Calculated properties

r2SCAN meta-GGA gives Y2RuZn (Fm-3m) a formation energy of -0.4 eV/atom.

r²SCAN+rVV10 gives La4SnBi2Te (I-4m2) an absorption of a small sphere in water (400 to 700 nm) of 13 μm²/μm³ and an absorption of a small sphere in water (700 to 1350 nm) of 6.4 μm²/μm³.

DFT (PBEsol) predicts that Co6HfTaTiSi6 (Fmm2) has a density of states within about 0.4 eV of the Fermi level of 0.564 states/eV per atom.

HSE06 hybrid DFT predicts that K4Y3NpS8 (R-3m) has a calculated band gap of 1.9 eV.

r2SCAN meta-GGA predicts that Zr2SiSb3 (P-4m2) has an electrons per atom (filled shells, Zr 4d) of 3.2, a band centre from the Fermi level (filled shells, Zr 4d) of -2.33 eV, an electrons per atom (filled shells, Si 3p) of 2.8, a band centre from the Fermi level (filled shells, Si 3p) of -3.54 eV, an electrons per atom (filled shells, Sb 5s) of 1.6 and a band centre from the Fermi level (filled shells, Sb 5s) of -9.62 eV.

r²SCAN+rVV10 gives Rb4CuAgP2 (C2/m) an energy above hull of 1 meV/atom, a cohesive energy of 2.62 eV/atom and a density of 4.06 g/cm³.

r²SCAN+rVV10 shifted to the HSE06 gap gives K3AlP2 (P-1) a refractive index at 589 nm (at 34° from b) of 2.48, a refractive index at 589 nm (at 33° from a) of 2.60 and a refractive index at 589 nm (at 25° from c) of 2.83.

r²SCAN+U predicts that CaNi4O8 (R-3m) has a thermal pressure at 300 K (a) of 2.1 MPa/K, a thermal pressure at 300 K (b) of 2.1 MPa/K and a thermal pressure at 300 K (c) of 1.5 MPa/K.

r²SCAN+rVV10 with HSE06 band edges gives a SiGe(110) (F-43m)/HoAuSn(110) (F-43m) stack (remark: 4f levels left out) a valence offset (film less substrate) of -0.0608 eV and a conduction offset (film less substrate) of 0.907 eV.

r2SCAN meta-GGA predicts that BaSrZn2O2Se2 (P3m1) has a rms displacement along one axis at 0 K (Ba) of 0.039 Å, a rms displacement along one axis at 0 K (Sr) of 0.043 Å, a rms displacement along one axis at 0 K (Zn) of 0.048 Å, a rms displacement along one axis at 0 K (O) of 0.060 Å and a rms displacement along one axis at 0 K (Se) of 0.043 Å.

r²SCAN with HSE06 band edges predicts that interstitial H in Zr2N2Se (P63/mmc) (in the growth that favours it most) (remark: further charges may be stable) has a formation energy with Fermi level at valence band top (charge +1) of 0.48 eV and a formation energy with Fermi level at valence band top (charge -1) of 2.62 eV.

r²SCAN+rVV10 gives AgRh2F12 (P-1) an elastic constant (C45) of -4.1 GPa, an elastic constant (C46) of 0.7 GPa and an elastic constant (C56) of -2.3 GPa.